r2SCAN+SOC predicts that Zr2Br3Cl [Pmn2_1] has a VB spin splitting of 12 meV and a conduction-band spin splitting of 9 meV.

r2SCAN+SOC predicts that Ca8N4Se [F-43m] has a VB spin splitting of 0.00 meV and a conduction-band spin splitting of 0.00 meV.

r2SCAN+SOC gives K2CdPdO4 [P2/m] a VB spin splitting of 0.00 meV, a linear spin-splitting coefficient for holes of 0.00 eV Å, a conduction-band spin splitting of 0.00 meV and a spin-splitting coefficient αCB of 0.00 eV Å.

r2SCAN+SOC predicts that ZrGe2F8 [C2/m] has a VB spin splitting of 0.00 meV, a linear spin-splitting coefficient for holes of 0.00 eV Å, a conduction-band spin splitting of 0.00 meV and a spin-splitting coefficient αCB of 0.00 eV Å.